Q: What does HSE06+SOC give for conduction-band electrons in PtSnSe4 (P2/m)?
A: The peak τ-scaled power factor σS²/τ at room temperature is 31 ×10¹⁰ W/(m K² s), the peak τ-scaled power factor σS²/τ at 600 K is 65 ×10¹⁰ W/(m K² s) and the peak τ-scaled power factor σS²/τ at 900 K is 92 ×10¹⁰ W/(m K² s).

Q: What does r²SCAN+rVV10 give for a HgCd3Se4(102) slab (I-42m)?
A: The surface energy per unit area is 0.43 J/m^2.

Task: estimate the r²SCAN+rVV10 result for NaBaTbBr6 (P-31c) (remark: 4f levels left out).
Answer: E_hull 46 meV atom⁻¹ and mass density 4.16 g/cc

Task: estimate the PBE0 result for a defect pair of a substitutional strontium impurity at the hafnium site and a substitutional lanthanum impurity at the hafnium site (Sr_Hf–La_Hf) in HfZrO4 (Pc) (an ordered alloy) (remark: the host may rearrange around La_Hf–Sr_Hf(-1)).
Answer: (0/−1) acceptor level above the valence band 1.36 eV and (−1/−3) transition level above the valence band 1.77 eV

Task: estimate the DFT (r2SCAN) result for Ba2CaCu2HgO6 (P4/mmm).
Answer: cv at 298 K 0.347 J/(g K)

Q: What does r²SCAN+rVV10 give for Fm-3m SrF2(110) on I4/m Ba2CaWO6(001), fit 3?
A: The work of separation is 0.803 J/m^2, the shortest distance across the interface is 2.18 Å and the interfacial dipole shift is -0.474 eV.

Experimentally, Ta2C (hexagonal) has a cohesive energy of 8.58 eV per atom (atomization energy from thermochemical data at 298 K).
Q: What does DFT (r2SCAN) give for Ta2C (Pnma)?
A: The density of states at the Fermi energy including spin-orbit interaction is 0.16 per eV per atom and the cohesion energy calculated with SO coupling is 8.25 eV atom⁻¹.

Q: What does r²SCAN+rVV10 give for Li2Pb3Se4 (C2/m)?
A: The average electron effective mass is 0.24 mₑ.

Q: What does r²SCAN+SOC give for Ta2Rh2InSb (I-42d) (remark: The undoped crystal's own electrons and holes change the coefficient by 10 μV/K or more up to 10¹⁹ per cm³ at 900 K, and the second set's often at heavier doping and lower temperature too. Those values hang on the gap, and on giving electrons and holes the same relaxation time. HSE06 gives these bands a gap of 1.21 eV)?
A: The relaxation-time-normalized electrical conductivity of the undoped crystal at 600 K is 0.0014 ×10¹⁸ per Ω m s and the relaxation-time-normalized electrical conductivity of the undoped crystal at 900 K is 0.043 ×10¹⁸ per Ω m s.

Task: estimate the DFT (r2SCAN) result for HfCrFeAl (F-43m).
Answer: shortest Cr–Al distance 2.67 Å, shortest Hf–Cr distance 2.67 Å and shortest Hf–Fe distance 2.67 Å

Q: What does DFT (r2SCAN) give for Sr3Lu4O9 (R3) (at 300 K)?
A: The 100 × F_cubic/F_harmonic at classical thermal displacements is 15, the percent 4-phonon contribution to τ⁻¹ of heat-carrying phonons is 6 and the coherences' conductivity κC as a percentage of total lattice thermal conductivity is 12.

Task: estimate the DFT (r2SCAN) result for a Ti4NbIn3(201) slab (P4/mmm).
Answer: electron work function 4.53 eV

Q: What does r²SCAN+rVV10 give for P-3m1 AgScSe2(0001) on P41212 TeO2(110), fit 2?
A: The work of separation is 0.891 J/m^2, the shortest distance across the interface is 2.24 Å and the interfacial dipole shift is 0.588 eV.

Task: estimate the r²SCAN+rVV10 result for Ba2ZrSe4 (P21/m).
Answer: E_hull 96 meV atom⁻¹, E_coh per atom 5.03 eV atom⁻¹ and mass density 4.88 g/cc

Q: What does r²SCAN+SOC give for conduction-band electrons in Ag2PdSnF8 (P-1) (remark: The undoped crystal's own electrons and holes change the coefficient by 10 μV/K or more up to 10¹⁸ per cm³ at 900 K, and the second set's often at heavier doping and lower temperature too. Those values hang on the gap, and on giving electrons and holes the same relaxation time. r2SCAN usually makes a gap too narrow. HSE06 gives these bands a gap of 2.94 eV)?
A: The thermoelectric power (TEP) at 900 K with doping of 1e+18 per cubic centimetre is -455 μV/K, the thermoelectric power (TEP) at 900 K with doping of 1e+19 per cubic centimetre is -580 μV/K, the thermoelectric power (TEP) at 900 K with doping of 1e+20 per cubic centimetre is -388 μV/K and the thermoelectric power (TEP) at 900 K with doping of 1e+21 per cubic centimetre is -184 μV/K.

Q: What does DFT (r2SCAN) give for YPt2In7 (I4/mmm)?
A: The 4d-projected local density of states at the Fermi level per eV per yttrium atom is 0.50, the 5d-projected local density of states at the Fermi level per eV per platinum atom is 0.15, the 5s-projected local density of states at the Fermi level per eV per indium atom is 0.055 and the 5p-projected local density of states at the Fermi level per eV per indium atom is 0.23.

Task: estimate the hybrid DFT (HSE06) result for a substitutional sulfur impurity at the oxygen site (S_O) in amorphous Ge33.33O66.67 (remark: this method missed its lab check; a learned potential made the glass; only 2 of 6 sites gave a value).
Answer: σ[ε_vert(+2→+1) − E_VBM] over sites 0.24 eV

Q: What does hybrid DFT (HSE06) give for Yb2Be2NiSi2O10 (P21/c)?
A: The theoretical band gap is 3.72 eV.

Task: estimate the DFT (r2SCAN) result for a largely disordered TlZn/a-ZrO2 stack, with 7 O/nm² at the interface (remark: a learned potential made the glass).
Answer: workfunction of the detached gate metal 5.128 eV

Task: estimate the DFT (r2SCAN) result for Tm2Co3Ga9 (Cmcm).
Answer: n(Ga 4p) per atom summed over filled states 2.2 and occupied Ga 4p band centre relative to EF -3.82 eV

Task: estimate the DFT (r2SCAN) result for MoFe2Ni (I-4m2).
Answer: principal EFG component Vzz at the Mo site 2.00 ×10²¹ V/m², asymmetry parameter of the electric field gradient at Mo 0.00, magnitude of the Mo quadrupole coupling constant 1.07 MHz, highest-frequency Mo NQR line 0.320 MHz, principal EFG component Vzz at the Ni site -1.85 ×10²¹ V/m² and asymmetry parameter of the electric field gradient at Ni 0.00

Q: What does DFT (r2SCAN) give for a Mg6Ga2N(111) slab (Fm-3m) (Mg3Ga-terminated, with N beneath)?
A: The surface energy per unit area is 0.79 J/m^2.

Task: estimate the EV93 result for C3H2F6O4S2 (P21) (remark: doubtful).
Answer: average electron effective mass 3.62 mₑ

Q: What does DFT (r2SCAN) give for a CaIrSn2(001) slab (Cmcm) (Sn-terminated, with CaIr beneath)?
A: The electron work function is 4.07 eV.

Q: What does hybrid DFT (HSE06) give for a substitutional palladium impurity at the titanium site (Pd_Ti) in rutile TiO2 (remark: further charges may be stable)?
A: The no-phonon line energy for hole trapping by the defect in charge state -1 is 1.92 eV, the dFC (hole capture, initial charge state -1) is 0.96 eV, the mean phonon energy of the q → q + 1 hole-capture transition with q = -1 is 80 meV, the Huang–Rhys factor (lower bound) for hole capture in the -1 charge state is 12.1, the classical nonradiative hole-trapping barrier (defect charge -1 before capture) is 0.24 eV and the free-to-bound emission peak (radiative hole capture, initial q = -1) is 0.95 eV.

Task: estimate the DFT (r2SCAN) result for a Mn3Co4Ga(11-20) slab (R-3m) (slab: large).
Answer: carbon adsorption energy calculated with the r²SCAN functional 1.456 eV, CH3 adsorption energy (r2SCAN) 0.09 eV and r2SCAN adsorption energy of C relative to that of CH3 1.36 eV

Q: What does DFT (r2SCAN) give for Sc2Rh2In (Immm)?
A: The enthalpy of formation is -0.82 eV atom⁻¹.

Task: estimate the r²SCAN+rVV10 result for BaTeS3 (Pnma).
Answer: phonon contribution to the Helmholtz free energy (T = 50 K) 29 meV atom⁻¹, phonon contribution to the Helmholtz free energy (T = 100 K) 23 meV atom⁻¹, phonon contribution to the Helmholtz free energy (T = 200 K) 0.0 meV atom⁻¹, phonon contribution to the Helmholtz free energy (T = 298 K) -35 meV atom⁻¹, phonon contribution to the Helmholtz free energy (T = 600 K) -182 meV atom⁻¹ and phonon contribution to the Helmholtz free energy (T = 1000 K) -437 meV atom⁻¹

Q: What does r²SCAN+rVV10 give for VTeS (C2/m)?
A: The monolayer thickness t (top to bottom atomic plane) is 3.27 Å, the basal spacing of the crystal is 6.16 Å and the shortest interlayer contact is 3.69 Å.

Task: estimate the DFT (r2SCAN) result for Sc4Ni2PdZn (R-3m).
Answer: Im ε_inter at ħω = 3 eV 9.4 and Im ε_inter at ħω = 5 eV 8.9

Task: estimate the r²SCAN+rVV10 result for Rb2EuBr4 (Pbam).
Answer: DOS effective mass md* of the conduction band 0.26 mₑ, effective conduction band density of states (300 K) 3.4e+18 cm⁻³, energy separation to the next conduction band of the same spin 0.42 eV, energy separation to the opposite-spin conduction band minimum 0.18 eV, effective hole mass for density of states calculations 38 mₑ and Nv at room temperature 5.9e+21 cm⁻³

Q: What does r²SCAN+U+rVV10 give for NaLiMoBr6 (P-31c)?
A: The volume per atom is 27.2 Å^3/atom.